Simulation summary

Q: What does r2SCAN give for Ca3In2O6 in Pbam?
A: The volume is 13.3 Å³/atom.

Task: estimate the HSE06 result for CsHI2 in I4/mcm (remark: without LO-TO splitting).
Answer: highest zone-center phonon frequency 684 cm-1

Task: estimate the r2SCAN+rVV10 result for 1T-NbTe2.
Answer: resistivity times mean free path along worst axis 94.0 ×10⁻¹⁶ Ω m²

Task: estimate the r2SCAN+U, with independent particles result for Mo2O12PdRh3 in Cmm2 (gap: HSE06, wavelength: 365, period: 100, width: 30, height: 150).
Answer: film's refractive index n at 365 nm 2.62 and film's extinction coefficient k at 365 nm 1.39

Task: estimate the r2SCAN with HSE06 band edges result for a Ca-on-Ge antisite (Ca_Ge) in titanite-type CaGe2O5 in C2/c (Wyck. 4a, frac. coords. 0 0 0, most defect-favoring growth limit).
Answer: formation energy with Fermi level at valence band top (charge -1) 6.13 eV and formation energy with Fermi level at valence band top (charge -2) 8.13 eV

Q: What does r2SCAN+rVV10 shifted to the HSE06 gap give for α-Hg2MoO4?
A: The calculated onset above band gap is 0.11 eV, the onset of direct absorption at 10 per μm is 3.11 eV, the direct absorption at 589 nm is 0.00 per μm and the efficiency of an ideal solar cell 0.5 μm thick by direct absorption is 10.2 %.

Task: estimate the r2SCAN result for AlLa2Pd3Sn4 in P-4m2.
Answer: volume 22.9 Å³/atom

Task: estimate the r2SCAN result for BiC2Sc4Si in P-6m2 (remark: metallic, and in good metals electrons carry most of the heat).
Answer: bulk over shear modulus 1.60, longitudinal sound speed 6.02 km/s, transverse sound speed 3.52 km/s, mean sound speed 3.90 km/s, Debye temperature 446 K and minimum lattice thermal conductivity 1.1 W/(m K)